DFT results

* Ge2Mg2STe3 in P4/mmm: PBEsol unit-cell volume 192.4 Å³, number of formula units Z 1
* Ba3Al2(HPO3)6 in R-3: r2SCAN unit-cell volume (hexagonal axes, 210 atoms) 2633 Å³
* Al2AsBi in P3m1: PBE+D3 unit-cell volume 220.5 Å³, number of atoms in the cell 8, volume per atom 27.56 Å³
* triclinic Pt(CH$_{5}$N)$_{2}$(C$_{5}$H$_{6}$ON$_{3}$)$_{2}$·4H$_{2}$O in No. 2: r2SCAN+rVV10 unit-cell volume 465.7 Å³, number of atoms in the cell 57
* trigonal PbTiAs$_{2}$O$_{8}$ in No. 147: MACE-MPA-0 (machine-learned potential) unit-cell volume (12 atoms) 170.1 Å³
* fcc Cr: LDA unit-cell volume (4 atoms) 44.62 Å³
* Hf2SnSb3 in P-4m2: N12 unit-cell volume 135.2 Å³, number of formula units Z 1, volume per atom 22.54 Å³
* orthorhombic Dy$_{3}$GaO$_{6}$ in No. 36: r2SCAN unit-cell volume (40 atoms) 527.2 Å³, volume per atom 13.18 Å³
* rhombohedral CdFe$_{2}$B$_{2}$O$_{7}$ in No. 167: PBE+U unit-cell volume (hexagonal axes, Z = 6) 1032 Å³, volume per atom 14.33 Å³
* trigonal InGeO$_{3}$ in No. 162: r2SCAN+rVV10 unit-cell volume (10 atoms) 146.1 Å³, volume per atom 14.61 Å³
* rhombohedral HXeF in No. 160: r2SCAN+rVV10 unit-cell volume (hexagonal axes, Z = 3) 188.8 Å³
* rhombohedral ordered Sn$_{2.5}$Si$_{0.5}$C$_{2}$ in No. 160: r2SCAN+rVV10 unit-cell volume (hexagonal axes) 512.5 Å³, number of atoms in the cell 30
* trigonal Co$_{2}$PtCu$_{4}$Al$_{3}$ in No. 156: PBEsol unit-cell volume (10 atoms) 136.7 Å³
* CdMnS2 in Cm: vdW-DF-cx unit-cell volume 371.7 Å³, number of atoms in the cell 16
* tetragonal GaAl$_{2}$PAs$_{2}$ in No. 119: r2SCAN unit-cell volume (Z = 2) 265.3 Å³
* orthorhombic BaYF$_{5}$ in No. 71: PBEsol unit-cell volume 297.2 Å³, number of formula units Z 2, volume per atom 21.23 Å³